DFT results

Calculations on beryllium molybdate [F-43m] with DFT-PBEsol yield an E_f of -2.29 eV atom⁻¹.

With DFT (r2SCAN), we obtain for Zr2Al [I4/mcm] an E_f of -0.36 eV atom⁻¹.

Calculations on LuSnSbO6 [P312] with DFT (r2SCAN) yield an E_f of -2.33 eV atom⁻¹.

With DFT-PBEsol, we obtain for Ac2MgO4 [Cmce] an E_f of -3.19 eV atom⁻¹.

With r²SCAN+rVV10, we obtain for monogermane [I41] an E_f of 0.18 eV atom⁻¹.

With r²SCAN+rVV10, we obtain for BeAlReO6 [P1] an E_f of -2.36 eV atom⁻¹.

With DFT (LDA), we obtain for TaPd2 [Immm] an E_f of -0.51 eV atom⁻¹.

With DFT-PBEsol, we obtain for CuPt-ordered InGaP2 an E_f of -0.27 eV atom⁻¹.

With DFT (r2SCAN), we obtain for GdFeH6 [R-3m] an E_f of -0.26 eV atom⁻¹.

Calculations on 2H-YCuO2 with r²SCAN+rVV10 yield an E_f of -2.61 eV atom⁻¹.

Calculations on La2CuSnO6 [P21/c] with DFT (r2SCAN) yield an E_f of -2.61 eV atom⁻¹.

Calculations on Ti4O5 [I4/m] with r²SCAN+rVV10 yield an E_f of -3.01 eV atom⁻¹.